Computed values

At the r2SCAN+rVV10 level, glassy (ZnO)0.708(Ga2O3)0.124(SiO2)0.169 (remark: a learned potential made the glass) shows a harmonic heat capacity (100 K) of 0.238 J/(g K), a harmonic heat capacity (150 K) of 0.339 J/(g K), a harmonic heat capacity (200 K) of 0.417 J/(g K), a harmonic heat capacity (250 K) of 0.476 J/(g K), a harmonic heat capacity (300 K) of 0.521 J/(g K) and a harmonic heat capacity (400 K) of 0.580 J/(g K).
According to MACE-MPA-0 (machine-learned potential), MoAgNi2 in Pmm2, No. 25 has a volume of 14 Å³ per atom.
At the r²SCAN level, La4Ga3Si in Pmm2, No. 25 shows a nearest neighbours (Ga–Si) of 2.59 Å, a nearest neighbours (Ga–Ga) of 2.61 Å, a nearest neighbours (La–Ga) of 3.21 Å and a nearest neighbours (La–Si) of 3.22 Å.
According to PBEsol, HfZr2Pt3Ga3 in Amm2 has a density of states within about 0.2 eV of the Fermi level of 0.241 states/eV per atom, a shear modulus (Hill average) of 75.67 GPa, a Young's modulus (Hill average) of 198.3 GPa, a Poisson's ratio (Hill average) of 0.310, a longitudinal speed of sound in a polycrystal of 4.706 km/s and a transverse speed of sound in a polycrystal of 2.469 km/s.
According to HSE06+BSE, Ba3HfTi2O9 in P-3m1, No. 164 has a binding energy of the lowest direct exciton of 0.572 eV, an energy of the lowest bright exciton of 3.314 eV and a refractive index at 589 nm with excitons of 2.389.
At the self-consistent phonons (a learned potential corrected by r2SCAN+rVV10, on DFT's structure as the potential relaxed it when warm) level, Pd4Cu2AgH3 in I4mm, No. 107 (temperature: 300) shows a lowest static frequency in the superlattice at 300 K by SCPH in a potential corrected to r2SCAN of 25 cm⁻¹, a static frequency of the softest mode that doubles the cell at 300 K by SCPH in a potential corrected to r2SCAN of 25 cm⁻¹, a static frequency of the lowest optical mode at Γ at 300 K by SCPH in a potential corrected to r2SCAN of 46 cm⁻¹, an anharmonicity σ, with zero-point motion, at 300 K by SCPH in a potential corrected to r2SCAN of 0.50, a volume at 300 K by SCPH in a potential corrected to r2SCAN of 10.85 Å³ per atom and a vibrational free energy at 300 K by SCPH in a potential corrected to r2SCAN of 8.3 meV per atom.
At the HSE06 level, CdZn2S2Se in C222 (+1.5% biaxial strain in the (001) plane) shows a volume of 21 Å³ per atom.
According to r²SCAN, Ca2Ni2Si in C2/c has a formation energy of -0.4 eV per atom.
At the BEEF-vdW, on RPBE's structures level, the (0001) surface of Ni2InGa in P63/mmc shows an adsorption energy of C by BEEF-vdW of 2.12 eV, an adsorption energy of CH3 by BEEF-vdW of 0.57 eV and an adsorption energy of C less that of CH3 by BEEF-vdW of 1.54 eV.
According to r²SCAN, Ca6PdSi2 in P-62m, No. 189 has a mean Bader basin volume (Ca) of 16.6 Å³, a mean Bader basin volume (Pd) of 51.0 Å³ and a mean Bader basin volume (Si) of 48.7 Å³.
According to r²SCAN, LaCo4Ga in P-6m2, No. 187 has an electrons per atom (filled shells, La 5d) of 2.5, a band centre from the Fermi level (filled shells, La 5d) of -2.71 eV, an electrons per atom (filled shells, La 4f) of 0.2, a band centre from the Fermi level (filled shells, La 4f) of -1.90 eV, an electrons per atom (filled shells, Co 3d) of 7.8 and a band centre from the Fermi level (filled shells, Co 3d) of -2.42 eV.
According to HSE06, LaScCu2O4 in P-3m1, No. 164 has an elastic constant C33 of 274.8 GPa, an elastic constant C44 of 14.12 GPa, a Poisson's ratio (Hill average) of 0.384, a longitudinal speed of sound in a polycrystal of 5.644 km/s, a transverse speed of sound in a polycrystal of 2.446 km/s and an elastic Debye temperature of 329.5 K.
At the r²SCAN level, In5BAs2Sb4 in P3m1, No. 156 shows a formation energy of 0.0 eV per atom.
At the HSE06+D3 level, CdZn4Te5 in R3m, No. 160 shows a volume of 29 Å³ per atom.
At the r²SCAN level, Ti2MnPt in P4/mmm shows a states at the Fermi level per eV per atom of its element (Ti 3d) of 0.73, a states at the Fermi level per eV per atom of its element (Mn 3d) of 0.22 and a states at the Fermi level per eV per atom of its element (Pt 5d) of 0.35.
At the PET-MAD-S 1.6 (machine-learned potential) level, MgSc4Al5 in P4/mmm (+1.5% biaxial strain in the (001) plane) shows an energy relative to the unstrained cell of 1.049 meV/atom and a mean in-plane stress, positive in tension of 0.443 GPa.
According to r²SCAN, the (331) surface of Ni (nickel) has a surface energy of 2.5 J/m². Experimentally, Ni (Fm-3m) has a mean surface energy of 1.86 J/m².
According to r²SCAN, Cu2CoSiS4 in I-42m, No. 121 has a mean Bader charge (Cu) of 0.55 e, a mean Bader charge (Co) of 0.92 e, a mean Bader charge (Si) of 2.60 e and a mean Bader charge (S) of -1.15 e.
At the PET-OMat-S (machine-learned potential) level, the (001) surface of NiGe (nickel germanide) in P4/nmm, No. 129 (slab thickness = 4.8 Å) shows a surface energy of 0.9 J/m².
At the r²SCAN level, Ti2Pt2InBi in I-42d, No. 122 (remark: without LO-TO splitting) shows a highest zone-center phonon of 250 cm⁻¹.
According to PBEsol, BaSr2CaTe4 in Cmmm, No. 65 (remark: without LO-TO splitting) has a highest zone-center phonon of 177 cm⁻¹.
At the r²SCAN level, CaAu4Al8Si in P4mm, No. 99 shows a reflectance (450 nm) of 49 %, a reflectance (550 nm) of 33 %, a reflectance (633 nm) of 34 % and a reflectance (650 nm) of 40 %.
According to r2SCAN + SOC, MnCu4In in P63mc, No. 186 has a magnetic anisotropy constant of -0.032 MJ/m³, a magnetic anisotropy energy of -0.017 meV per magnetic atom and a spin magnetisation of 0.61 T.
According to r²SCAN, Sr5Mg4In4 in I4/m has a site moments (In) of 0.05 μB.
At the r²SCAN level, BaSb in P-6m2 (remark: signs depend on the cell's orientation) shows a second-harmonic coefficient (d22) of -9.57 pm/V.
At the r²SCAN level, La2Pd2Ga in C2/m, No. 12 shows a nearest neighbours (Pd–Ga) of 2.55 Å and a nearest neighbours (La–Pd) of 3.05 Å.
At the r2SCAN with HSE06 band edges level, a V_Bi center in LuBiO3 in C2/c, No. 15 (Δμ at the growth limit of lowest defect ΔH_f) (remark: further charges may be stable) shows a formation energy with Fermi level in mid gap of 1.62 eV.
At the r²SCAN level, Ca2RuZn6 in P-3m1 shows an elastic constant (C11) of 110 GPa, an elastic constant (C12) of 34.5 GPa, an elastic constant (C13) of 59.9 GPa, an elastic constant (C33) of 106 GPa, an elastic constant (C44) of 34.3 GPa and an elastic constant (C14) of 18.6 GPa.
At the HSE06, as a correction to r2SCAN+rVV10 level, the (001) surface of CsPO3 (cesium metaphosphate) in P21/c, No. 14 (remark: about 0.5 eV less on a face of like energy) shows a surface ionisation energy by HSE06 of 7.10 eV and a surface electron affinity by HSE06 at the most stable face of -0.20 eV.
According to r²SCAN, the (10-12) surface of LaBeGa in P-6m2 has a surface energy of 1.3 J/m².
According to r²SCAN, NbVW14 in Cmmm has a permittivity at 633 nm (ε1) of -0.20 and a permittivity at 633 nm (ε2) of 26.
At the r2SCAN+rVV10 level, Ba3Fe3Se7 in P63mc, No. 186 shows a shear modulus of 8.9 GPa, a Young's modulus of 24.3 GPa, a Poisson ratio of 0.37, a density of 5.02 g/cm³, a hydrostatic bulk modulus of 29.9 GPa and a universal anisotropy index of 0.74.